DFT results

We ran r2SCAN+U on monoclinic Ca₂CoReO₆ [No. 14] and found that its magnetic moment is 2.0 μB/formula unit.

We ran DFT-r2SCAN on sodium aluminate [#227] and found that its total spin moment is 0.00 μB/formula unit.

When Ca2FePdH6 [P4/mmm] is calculated with DFT-r2SCAN (remark: the magnetic order is undecided), the magnetic moment per formula unit is 0.70 μB.

When MnFe$_{2}$Pt$_{9}$ [#123] is calculated with DFT (LDA), the total spin moment is 12.42 μB per formula unit.

When V$_{4}$Co$_{2}$Ir$_{3}$ [#12] is calculated with DFT-r2SCAN, the magnetic moment is 0.00 μB per formula unit.

When calcium phosphide [#164] is calculated with DFT-r2SCAN, the total spin moment is 0.00 μB per formula unit.

We ran r2SCAN+U on CaMoO3 [Pnma] and found that its total spin moment per formula unit is 0.00 μB.

When PuFeSi$_{2}$ [#63] is calculated with DFT-r2SCAN, the net moment m per formula unit is 0.00 μB.